First-principles data

[r²SCAN+rVV10 with HSE06 band edges] Tb2SiCl2 [P-3m1, #164], Tb-site vacancy (remark: 4f levels left out): charge-state transition level (+3/+2) referenced to the VBM = 0.02 eV, charge-state transition level (+3/+2) under the CBM = 0.17 eV, charge-state transition level (+2/+1) referenced to the VBM = 0.16 eV, charge-state transition level (+2/+1) under the CBM = 0.03 eV, charge-state transition level (+1/0) referenced to the VBM = 0.18 eV, charge-state transition level (+1/0) under the CBM = 0.01 eV
[PBE0] beta-Ga2O3 [C2/m, #12], substitutional Be impurity at the Ga site next to a substitutional Li impurity at the Ga site (remark: the host may rearrange around Be_Ga–Li_Ga(+1)): charge-state transition level (+1/0) referenced to the VBM = 1.53 eV
[r²SCAN+rVV10 with HSE06 band edges] SnBiBS4 [P21, #4], substitutional Si impurity at the B site: charge-state transition level (+1/0) referenced to the VBM = 1.25 eV, charge-state transition level (+1/0) under the CBM = 0.80 eV, charge-state transition level (0/-1) referenced to the VBM = 1.59 eV, charge-state transition level (0/-1) under the CBM = 0.47 eV
[r²SCAN+rVV10 with HSE06 band edges] Sn2CdCaSe4 [P2/m, #10], substitutional Li impurity at the Cd site (remark: Its formation energy is below zero at every Fermi level, so either the crystal takes up this defect in bulk, or a competing phase that would limit it isn't listed): charge-state transition level (0/-1) referenced to the VBM = 0.00 eV, charge-state transition level (0/-1) under the CBM = 0.27 eV
[HSE06] ordered AgTe0.5S1.5 [Cc, #9], Ag-site vacancy, site 4a at 0.0 0.28 0.46 (remark: further charges may be stable): charge-state transition level (+1/-1) referenced to the VBM = 0.16 eV, charge-state transition level (+1/-1) under the CBM = 2.11 eV
[HSE06] rutile HfO2, H interstitial: charge-state transition level (+1/-1) referenced to the VBM = 4.16 eV, charge-state transition level (+1/-1) under the CBM = 1.48 eV
[PBE0] HfZrO4 [Pc], Ga on Hf's site next to Y on Hf's site, an ordered alloy (remark: the host may rearrange around Ga_Hf–Y_Hf(+2); the host may rearrange around Ga_Hf–Y_Hf(+1)): charge-state transition level (+2/+1) referenced to the VBM = 0.87 eV
[DD-RSH-CAM] 2H-AlCuO2, Cu-on-Al antisite defect (remark: further charges may be stable): charge-state transition level (0/-1) referenced to the VBM = 0.64 eV, charge-state transition level (0/-1) under the CBM = 3.70 eV
[HSE06] WMg3N4 [Pmn21, #31], substitutional Pr impurity at the Mg site, site 2a at 0 0.16 0 (remark: 4f levels left out): charge-state transition level (+1/0) referenced to the VBM = 3.74 eV, charge-state transition level (+1/0) under the CBM = 1.08 eV, charge-state transition level (0/-1) referenced to the VBM = 4.27 eV, charge-state transition level (0/-1) under the CBM = 0.56 eV
[DD-RSH-CAM] ThRb2F6 [P-62m, #189], H interstitial: charge-state transition level (+1/-1) referenced to the VBM = 8.86 eV, charge-state transition level (+1/-1) under the CBM = 3.81 eV
[HSE06] KMgP3O9 [P-6c2], Li on Mg's site (remark: further charges may be stable): charge-state transition level (0/-1) referenced to the VBM = 0.66 eV, charge-state transition level (0/-1) under the CBM = 6.35 eV
[HSE06] chalcopyrite ZnSiAs2 [I-42d], As on Zn's site: charge-state transition level (+2/+1) referenced to the VBM = 0.24 eV, charge-state transition level (+2/+1) under the CBM = 1.52 eV, charge-state transition level (+1/0) referenced to the VBM = 1.20 eV, charge-state transition level (+1/0) under the CBM = 0.57 eV, charge-state transition level (0/-1) referenced to the VBM = 1.31 eV, charge-state transition level (0/-1) under the CBM = 0.46 eV
[r²SCAN with HSE06 band edges] Ir2S3 [Pbcn], As on S's site, site 8d at 0.15 0.11 0.39: charge-state transition level (0/-1) referenced to the VBM = 0.04 eV, charge-state transition level (0/-1) under the CBM = 1.74 eV
[r2SCAN] m-ZrO2, substitutional Mg impurity at the Zr site next to a substitutional Sr impurity at the Zr site (remark: the host may rearrange around Mg_Zr–Sr_Zr(0); the host may rearrange around Mg_Zr–Sr_Zr(-2)): charge-state transition level (0/-2) referenced to the VBM = 0.37 eV
[HSE06] low quartz (SiO2), Si-site vacancy next to the Li interstitial (remark: the atom fills the vacancy; v_Si–Li_i(-3) may not be converged): charge-state transition level (-2/-3) referenced to the VBM = 4.81 eV, charge-state transition level (-2/-3) under the CBM = 2.97 eV
[r2SCAN] hexagonal BN, B-on-N antisite defect next to a N-on-B antisite defect: charge-state transition level (+1/0) referenced to the VBM = -0.32 eV, charge-state transition level (0/-2) referenced to the VBM = 2.43 eV
[r²SCAN with HSE06 band edges] CdBeGe2P4 [I-4, #82], Be-on-Ge antisite defect, site 2b at 0 0 0.5 (remark: further charges may be stable): charge-state transition level (-1/-2) referenced to the VBM = 0.43 eV, charge-state transition level (-1/-2) under the CBM = 1.28 eV
[PBE0] alpha-Al2O3 [R-3c], Mg on Al's site next to a vacancy of Al (remark: Mg_Al–v_Al(+1) can rearrange into a lower defect; the host may rearrange around Mg_Al–v_Al(+1); Mg_Al–v_Al(0) can rearrange into a lower defect; Mg_Al–v_Al can rearrange into a lower defect): charge-state transition level (+1/0) referenced to the VBM = 1.47 eV
[HSE06] AlTlGeS3 [P21/m, #11], Tl-site vacancy: charge-state transition level (0/-1) referenced to the VBM = 0.01 eV, charge-state transition level (0/-1) under the CBM = 1.10 eV
[HSE06] MoMgBa2O6 [Fm-3m, #225], Mo-site vacancy: charge-state transition level (+4/+3) referenced to the VBM = 0.01 eV, charge-state transition level (+4/+3) under the CBM = 3.45 eV, charge-state transition level (-2/-6) referenced to the VBM = 2.68 eV, charge-state transition level (-2/-6) under the CBM = 0.78 eV
[r²SCAN with HSE06 band edges] GeAs2O4 [P21/c, #14], substitutional N impurity at the O site, site 4e at 0.17 0.23 0.81: charge-state transition level (0/-1) referenced to the VBM = 1.48 eV, charge-state transition level (0/-1) under the CBM = 2.50 eV
[HSE06] Ca5SeS4 [C2/m], S vacancy, site 4i at 0.4 0 0.1 (remark: further charges may be stable): charge-state transition level (+2/+1) referenced to the VBM = 1.60 eV, charge-state transition level (+2/+1) under the CBM = 1.64 eV, charge-state transition level (+1/0) referenced to the VBM = 2.61 eV, charge-state transition level (+1/0) under the CBM = 0.63 eV
[HSE06] alphaII-VO5P, substitutional Mo impurity at the vanadium site (remark: further charges may be stable): charge-state transition level (+1/0) referenced to the VBM = 1.83 eV, charge-state transition level (+1/0) under the CBM = 1.27 eV
[HSE06] Ho2Si4CN6 [P21/c, #14], substitutional O impurity at the N site, site 4e at 0.26 0.53 0.78 (remark: 4f levels left out): charge-state transition level (+1/-1) referenced to the VBM = 3.48 eV, charge-state transition level (+1/-1) under the CBM = 0.95 eV